{"compound": "Hg2Ge2AsP3", "space_group": "C2", "method": "HSE06+SOC", "σ/τ at zero doping and T = 300 K [×10¹⁸ per Ω m s]": 5e-05, "σ/τ at zero doping and T = 600 K [×10¹⁸ per Ω m s]": 0.019, "σ/τ at zero doping and T = 900 K [×10¹⁸ per Ω m s]": 0.18}
{"compound": "LiTbGe", "space_group": "No. 189", "method": "r²SCAN+SOC", "remark": "The undoped crystal's own electrons and holes change the coefficient by 10 μV/K or more up to 10²⁰ per cm³ at 300 K, up to 10²⁰ at 600 K and up to 10²¹ at 900 K, and the second set's often at heavier doping and lower temperature too. Those values, of which some even have their sign reversed, hang on the overlap, and on giving electrons and holes the same relaxation time. r2SCAN can close a real gap. In the DFT code and without spin-orbit coupling, HSE06 gives these bands no gap", "σaa/τ at zero doping and T = 300 K [×10¹⁸ per Ω m s]": 4.3, "σaa/τ at zero doping and T = 600 K [×10¹⁸ per Ω m s]": 6.4, "σaa/τ at zero doping and T = 900 K [×10¹⁸ per Ω m s]": 8.5, "relaxation-time-normalized electrical conductivity of the undoped crystal parallel to the c axis at 300 K [×10¹⁸ per Ω m s]": 21, "relaxation-time-normalized electrical conductivity of the undoped crystal parallel to the c axis at 600 K [×10¹⁸ per Ω m s]": 33, "relaxation-time-normalized electrical conductivity of the undoped crystal parallel to the c axis at 900 K [×10¹⁸ per Ω m s]": 46}
{"compound": "Ag2CdGeS4", "space_group": "I-42m", "method": "HSE06+SOC", "σaa/τ at zero doping and T = 900 K [×10¹⁸ per Ω m s]": 0.00031, "relaxation-time-normalized electrical conductivity of the undoped crystal parallel to the c axis at 900 K [×10¹⁸ per Ω m s]": 0.00027}
{"compound": "BiRhTeO6", "space_group": "P-31c", "method": "r²SCAN+SOC", "remark": "The undoped crystal's own electrons and holes change the coefficient by 10 μV/K or more up to 10¹⁸ per cm³ at 900 K, and the second set's often at heavier doping and lower temperature too. Those values hang on the gap, and on giving electrons and holes the same relaxation time. r2SCAN usually makes a gap too narrow. HSE06 gives these bands a gap of 2.36 eV", "σ/τ at zero doping and T = 600 K [×10¹⁸ per Ω m s]": 0.00011, "σ/τ at zero doping and T = 900 K [×10¹⁸ per Ω m s]": 0.0092}
{"compound": "InGeSe", "space_group": "No. 166", "method": "HSE06+SOC", "σaa/τ at zero doping and T = 600 K [×10¹⁸ per Ω m s]": 0.0020, "σaa/τ at zero doping and T = 900 K [×10¹⁸ per Ω m s]": 0.037, "relaxation-time-normalized electrical conductivity of the undoped crystal parallel to the c axis at 600 K [×10¹⁸ per Ω m s]": 0.0036, "relaxation-time-normalized electrical conductivity of the undoped crystal parallel to the c axis at 900 K [×10¹⁸ per Ω m s]": 0.061}
{"compound": "K2PtAs2", "space_group": "Cmcm", "method": "r²SCAN+SOC", "remark": "The undoped crystal's own electrons and holes change the coefficient by 10 μV/K or more up to 10¹⁸ per cm³ at 300 K, up to 10²⁰ at 600 K and up to 10²⁰ at 900 K, and the second set's often at heavier doping and lower temperature too. Those values hang on the gap, and on giving electrons and holes the same relaxation time. r2SCAN usually makes a gap too narrow. HSE06 gives these bands a gap of 0.86 eV", "σ/τ at zero doping and T = 300 K [×10¹⁸ per Ω m s]": 0.023, "σ/τ at zero doping and T = 600 K [×10¹⁸ per Ω m s]": 1.4, "σ/τ at zero doping and T = 900 K [×10¹⁸ per Ω m s]": 5.8}
{"compound": "Ba₅TeSe₄", "space_group": "No. 71", "method": "r²SCAN+SOC", "σ/τ at zero doping and T = 900 K [×10¹⁸ per Ω m s]": 4e-05}
{"compound": "SrIr₂Ge₂", "space_group": "No. 139", "method": "r²SCAN+SOC", "remark": "The undoped crystal's own electrons and holes change the coefficient by 10 μV/K or more up to 10²¹ per cm³ at 300 K, up to 10²¹ at 600 K and up to 10²¹ at 900 K, and the second set's often at heavier doping and lower temperature too. Those values, of which some even have their sign reversed, hang on the overlap, and on giving electrons and holes the same relaxation time. HSE06 gives these bands no gap", "σaa/τ at zero doping and T = 300 K [×10¹⁸ per Ω m s]": 240, "σaa/τ at zero doping and T = 600 K [×10¹⁸ per Ω m s]": 230, "σaa/τ at zero doping and T = 900 K [×10¹⁸ per Ω m s]": 230, "relaxation-time-normalized electrical conductivity of the undoped crystal parallel to the c axis at 300 K [×10¹⁸ per Ω m s]": 460, "relaxation-time-normalized electrical conductivity of the undoped crystal parallel to the c axis at 600 K [×10¹⁸ per Ω m s]": 460, "relaxation-time-normalized electrical conductivity of the undoped crystal parallel to the c axis at 900 K [×10¹⁸ per Ω m s]": 460}